Computed values

Crystal  Symmetry  System  Functional  Result
tetragonal BiCa2Ba2SbO  I4mm  T = 300 K  r2SCAN+rVV10  median group velocity vg of the heat carriers in the most thermally resistive direction 1.5 km s⁻¹; median relaxation time τ of the heat carriers in the most thermally resistive direction 28 ps
cubic MgCoHf2  F-43m  -  LDA  average volume per atom 17 Å3/atom